r2SCAN meta-GGA run on YHf2Zn6 [P6/mmm] finished: plasma frequency = 4.30 eV, root-mean-square Fermi velocity = 5.35 ×10⁵ m/s, ρ0 × λ = 14.7 ×10⁻¹⁶ Ω m², lowest plasma frequency ωp = 3.81 eV, Drude plasma energy (maximum over directions) = 5.14 eV, product of resistivity and electron mean free path along the most favourable axis = 10.3 ×10⁻¹⁶ Ω m²